DFT results

[mBEEF] antifluorite Li2S: conventional cell volume = 177.8 Å³, number of atoms in the cell = 12
[GGA-PBEsol] ZrFeCoGa (F-43m, cubic): cell volume = 211.5 Å³, number of atoms in the cell = 16
[HSE] Tl2Hg3S4 (C2/c, monoclinic): cell volume (Z = 4) = 1033 Å³
[SevenNet-0 (machine-learned potential)] Ca2AgSn (Fm-3m, cubic): unit-cell volume (Z = 4) = 433.3 Å³
[OFR2] ZrCrN (P4/nmm, tetragonal): conventional cell volume (6 atoms) = 71.89 Å³
[HISS] Ta5Ru (Cmmm, orthorhombic): cell volume V = 204.2 Å³, number of formula units Z = 2
[GGA-PBE] Cr2PAs (P-6m2): unit cell volume = 59.71 Å³, number of formula units Z = 1
[GGA-PBEsol] BaZn2Sn (R-3m): volume of the unit cell (hexagonal axes, 12 atoms) = 312.0 Å³
[r²SCAN+rVV10] Sc2RuAl (Fm-3m, cubic): cell volume V = 281.0 Å³, number of atoms in the cell = 16
[r²SCAN] Mg3NiPd2Ga3 (P-62m): volume of the conventional unit cell = 140.9 Å³, number of formula units Z = 1
[OFR2] SrRuCdH6 (R3m, rhombohedral): cell volume (hexagonal axes, Z = 3) = 293.0 Å³
[r²SCAN+D4] AgAlSiTe2Se2 (C2): unit cell volume (14 atoms) = 385.2 Å³, volume per atom = 27.51 Å³
[DFT-LDA] GaAlAs2 (Pmn2_1, orthorhombic): volume of the conventional unit cell = 178.2 Å³, number of formula units Z = 2
[r²SCAN+rVV10] LuRuGe (Pnma, orthorhombic): unit cell volume (Z = 4) = 211.3 Å³
[r²SCAN] Hg4SSe2Te (Pmm2): volume of the conventional unit cell = 239.8 Å³, number of formula units Z = 1, volume per atom = 29.97 Å³
[r²SCAN] RePd5Sn (P4/mmm, tetragonal): volume of the unit cell = 116.4 Å³, number of formula units Z = 1
[r²SCAN+rVV10] LiRhSb (P4/nmm, tetragonal): unit cell volume (Z = 2) = 108.0 Å³
[PET-OMat-S (machine-learned potential)] YAB (YAl3B4O12): conventional cell volume (hexagonal axes, 60 atoms) = 554.3 Å³
[PET-OMAD-S (machine-learned potential)] Sc5YN6 (P2/m): cell volume (Z = 1) = 140.1 Å³, volume per atom = 11.67 Å³
[HISS] HgPb3S2Se2 (Pmm2, orthorhombic): volume of the unit cell = 213.6 Å³, number of formula units Z = 1
[LAK] RbGeO6I (P312, trigonal): conventional cell volume = 141.0 Å³, number of atoms in the cell = 9
[r²SCAN] Zn5Ga12O2N14 (Pm): unit cell volume = 399.3 Å³, number of atoms in the cell = 33
[SevenNet-l3i5 (machine-learned potential)] NaLiY2S4 (Cm, monoclinic): cell volume V = 347.5 Å³, number of formula units Z = 2
[GGA-PBEsol] V3C (Cmcm, orthorhombic): volume of the unit cell = 169.5 Å³, number of atoms in the cell = 16